Simulation summary

Q: What does anisotropic Eliashberg theory in PBEsol give for ZrCu2Hg (Fm-3m)?
A: The superconducting temperature by anisotropic Eliashberg theory is 0.0 K.

Q: What does anisotropic Eliashberg theory in PBEsol give for Ba2PdCd (Amm2)?
A: The superconducting temperature by anisotropic Eliashberg theory is 0.2 K.